Simulation summary

In6WO12 (R-3) by r²SCAN => gravimetric heat capacity (T = 300 K) 0.354 J g⁻¹ K⁻¹
MnB4 (manganese tetraboride) (Pnnm, orthorhombic) by r²SCAN => gravimetric heat capacity (T = 300 K) 0.722 J g⁻¹ K⁻¹
stannite copper cadmium tin selenide by r²SCAN => gravimetric heat capacity (T = 300 K) 0.287 J g⁻¹ K⁻¹
orthorhombic bismuth metasilicate (Cmc21, orthorhombic) by r²SCAN => gravimetric heat capacity (T = 300 K) 0.288 J g⁻¹ K⁻¹
wurtzite magnesium selenide by r2SCAN+rVV10 => gravimetric heat capacity (T = 300 K) 0.445 J g⁻¹ K⁻¹
CuAl2AsSe2 (I-4m2, tetragonal) by r²SCAN => gravimetric heat capacity (T = 300 K) 0.390 J g⁻¹ K⁻¹